Simulation summary

TlIn5S6 [P21/m], neutral In vacancy, In-rich / r²SCAN / formation enthalpy: 2.5 eV
Sr2FeAuO6 [R-3] / MACE-MPA-0 (machine-learned potential) (remark: not the ground state) / bulk modulus B: 128 GPa
ZrSe5 [Cmcm] / r2SCAN+D4 / energy of exfoliation: 13.8 meV/Å^2 / non-dispersion part of the exfoliation energy: 4 meV/Å^2
barium strontium uranium oxide (Ba4SrU3O12) [No. 5] / r2SCAN+U shifted to the HSE06 gap / static refractive index n(0): 2.01 / ε∞: 4.06 / refractive index at a wavelength of 589 nm: 2.07 / Δn (long-wavelength limit): 0.061 / birefringence at 589 nm: 0.091 / E_onset (direct absorption, α = 1/μm): 1.98 eV